| Compound | Space group | Theory | Remark | Result |
|---|---|---|---|---|
| a-Ga₂₃Se₇₀Te₇ | - | r²SCAN+rVV10 | a learned potential made the glass | ρ 4.638 g/cc; Young's modulus (Y) 22.871 GPa; CN_avg 2.690; average distance between bonded atoms 2.437 Å; per-atom formation energy -0.296 eV/atom |
| CaRuSn₄ | I4/mcm | r²SCAN | - | density of states at the Fermi level 0.30 per eV per atom |
| Ni₂In₃(0001) on top of Al₄C₃(0001) | - | r²SCAN+rVV10 with HSE06 band edges | this method failed a lab check: a barrier's change between two metals on one substrate | Ec − EF at the interface 0.772 eV; EF − Ev at the interface 1.37 eV |
| Ca2AgAu2 | P4/mbm | r²SCAN | - | n(Ag 4d) per atom summed over filled states 9.9; silver 4d band centre (filled states only, Fermi level at zero) -4.54 eV; n(Au 5d) per atom summed over filled states 9.8; gold 5d band centre (filled states only, Fermi level at zero) -4.88 eV |